Calculations on CaTi₂N₃ (Immm) with r²SCAN+DMFT at 600 K with no U on the anions, paramagnetic, from the conductivity under 0.5 eV yield a plasma energy ħω_p from σ1(ω) below 0.5 eV in dynamical mean-field theory of 2.76 eV.

With r²SCAN+DMFT at 600 K with a fixed double counting, paramagnetic, from the conductivity under 0.5 eV, we obtain for Mn₂CoB₂ (P4/mbm) (double counting: fixed, bands: r2scan, kelvin: 600, wavelength: 5000) a plasma energy ħω_p from σ1(ω) below 0.5 eV in dynamical mean-field theory of 4.29 eV.

Calculations on C14 NbMn₂ (u: 5.7, j: 0.76, double counting: fixed, bands: r2scan, kelvin: 600, wavelength: 5000) with r²SCAN+DMFT at 600 K with U = 5.7 eV, J = 0.76 eV and a fixed double counting, paramagnetic, from the conductivity under 0.5 eV yield a plasma energy ħω_p from σ1(ω) below 0.5 eV in dynamical mean-field theory of 4.57 eV.

Calculations on Ta₂MnFe₃ (P6₃/mmc) with r²SCAN+DMFT at 600 K with a fixed double counting, paramagnetic, from the conductivity under 0.5 eV yield a plasma energy ħω_p from σ1(ω) below 0.5 eV in dynamical mean-field theory of 4.67 eV.